DFT results

At the rev-vdW-DF2 level, CoO₆Te₂Zn in P2₁/c (remark: another spin order may be lower) shows a total magnetic moment of 3.00 μB per formula unit. At the mTASK level, Mn₅Pt in Cmmm shows a total magnetic moment per formula unit of 0.00 μB. At the PBEsol level, CoS₂Zn in P4̄m2 shows a net moment of 0.00 μB/formula unit. At the r2SCAN+rVV10 level, TlTaO3 in R3m shows a net magnetic moment of 0.00 μB/formula unit. According to PBEsol+SOC, B₂CoO₆Sr₂ in C2/m (remark: other calculations of this phase find no net moment) has a total magnetic moment per formula unit of 3.00 μB. At the HSEsol level, potassium blue bronze (K₃Mo₁₀O₃₀) shows a net magnetic moment of 1.00 μB per formula unit. According to r²SCAN, CoGaMn in I4mm has a net magnetic moment of 5.00 μB/formula unit. According to rev-vdW-DF2, MnAsSe4 in P-1 (remark: another spin order may be lower) has a total magnetic moment of 2.31 μB per formula unit.